First-principles data

Task: estimate the PET-OMAD-S (machine-learned potential) result for Sc4AsP3 in Pm-3m.
Answer: volume 18.5 Å^3/atom

Q: What does r2SCAN+SOC give for HfNbC in R3m?
A: The theoretical band gap is 0.00 eV.

Q: What does HSE03 give for ScGaN2 in R-3m (external pressure of 8 GPa)?
A: The theoretical band gap is 2.39 eV.

Task: estimate the r2SCAN linear response result for Fe3CrO6 in Pc (transition: Néel).
Answer: Néel temperature in the mean-field approximation (linear response) 1074 K, Curie-Weiss temperature from linear response -1063 K, spin-wave bandwidth (linear response) 132 meV and magnon velocity v_m calculated by the linear-response method 35.0 km/s

Task: estimate the DFT-r2SCAN result for LaIr2SiAs in P4/nmm.
Answer: volume 18.1 Å^3/atom

Q: What does DFT-r2SCAN give for Mn5PtGa2O12 in Immm?
A: The volume is 9.9 Å^3/atom.

Task: estimate the AM05 result for BSb in F-43m.
Answer: ⟨ε_∞⟩ 11.20, directionally averaged long-wavelength refractive index 3.346 and n_e − n_o 0.000

Q: What does r2SCAN+rVV10 give for RbNaS in P4/nmm?
A: The ρ is 2.86 g cm⁻³, the energy above the convex hull of competing phases is -47 meV per atom and the energy of cohesion is 2.98 eV per atom.

Q: What does DFT-PBE give for Ni2BeAs in Pmmn?
A: The ρ is 7.53 g cm⁻³, the energy above the convex hull of competing phases is 203 meV per atom, the energy of cohesion is 4.22 eV per atom and the DOS(E_F) is 0.47 per eV per atom.

Q: What does DFT-PBE give for HfZr2O6 in C2 (-2% uniaxial strain parallel to [001])?
A: The E_strained − E_unstrained is 1.105 meV per atom and the stress along the uniaxial loading direction (positive for tension) is -0.659 GPa.

Q: What does DFT-r2SCAN give for Sc2OsCl2 in P-3m1?
A: The volume is 20.6 Å^3/atom.

Q: What does DFT-r2SCAN give for Cu5Pd2O8 in Immm?
A: The magnetic moment is 0.07 μ_B/atom.